DFT results

| crystal | symmetry | system | method | result |
|---|---|---|---|---|
| PtSe | P4_2/mmc | at a temperature of 300 K | r²SCAN | cubic forces at classical thermal displacements percent of harmonic 14; four phonon percent of heat carrying phonons scattering 9; tunnelling percent of conductivity 0.00 |
| TlSmW2O8 | C2/c | at a temperature of 600 K | r²SCAN | cubic forces at classical thermal displacements percent of harmonic 20; four phonon percent of heat carrying phonons scattering 17; tunnelling percent of conductivity 39 |
| MnHf(AsO4)2 | I-4m2 | at 300 K | r2SCAN+U | cubic forces at classical thermal displacements percent of harmonic 15; four phonon percent of heat carrying phonons scattering 6; tunnelling percent of conductivity 5 |
| AuF2 | Cmce | at a temperature of 300 K | r2SCAN+rVV10 | cubic forces at classical thermal displacements percent of harmonic 24; four phonon percent of heat carrying phonons scattering 13; tunnelling percent of conductivity 6 |
| CaLa2Te4 | I-42d | at a temperature of 600 K | r2SCAN+rVV10 | cubic forces at classical thermal displacements percent of harmonic 26; four phonon percent of heat carrying phonons scattering 20; tunnelling percent of conductivity 38 |
| Zr3Ni4Sb2As2 | I-42m | at a temperature of 600 K | r²SCAN | cubic forces at classical thermal displacements percent of harmonic 19; four phonon percent of heat carrying phonons scattering 8; tunnelling percent of conductivity 7 |
| Mg2ZnWN4 | I-42m | at 300 K | r²SCAN | cubic forces at classical thermal displacements percent of harmonic 15; four phonon percent of heat carrying phonons scattering 5; tunnelling percent of conductivity 0.00 |
| GaNb3(PO4)6 | R3 | at a temperature of 300 K | r²SCAN | cubic forces at classical thermal displacements percent of harmonic 13 |
| BaAs2O6 | P6_3/mcm | at a temperature of 600 K | r²SCAN | cubic forces at classical thermal displacements percent of harmonic 16; four phonon percent of heat carrying phonons scattering 6; tunnelling percent of conductivity 7 |
| X2 phase Y2SiO5 | - | at a temperature of 300 K | r²SCAN | cubic forces at classical thermal displacements percent of harmonic 14; four phonon percent of heat carrying phonons scattering 8; tunnelling percent of conductivity 13 |
| BaGaAlTe4 | P4/nbm | at a temperature of 300 K | r2SCAN+rVV10 | cubic forces at classical thermal displacements percent of harmonic 20; four phonon percent of heat carrying phonons scattering 8; tunnelling percent of conductivity 4 |
| Sr3SeS2 | P-3m1 | at a temperature of 300 K | r2SCAN+rVV10 | cubic forces at classical thermal displacements percent of harmonic 18; four phonon percent of heat carrying phonons scattering 9; tunnelling percent of conductivity 1 |
| KNaGeO3 | Pna2_1 | at a temperature of 300 K | r²SCAN | cubic forces at classical thermal displacements percent of harmonic 18; four phonon percent of heat carrying phonons scattering 16; tunnelling percent of conductivity 27 |
| La2NHTe | I-4m2 | at a temperature of 600 K | r²SCAN | cubic forces at classical thermal displacements percent of harmonic 22; four phonon percent of heat carrying phonons scattering 16; tunnelling percent of conductivity 5 |
| Nb3O7F | Cm | at 600 K | r²SCAN | cubic forces at classical thermal displacements percent of harmonic 20; four phonon percent of heat carrying phonons scattering 19; tunnelling percent of conductivity 23 |
| CrSnAsO6 | P42nm | at 300 K | r2SCAN+U | cubic forces at classical thermal displacements percent of harmonic 12; four phonon percent of heat carrying phonons scattering 3; tunnelling percent of conductivity 1 |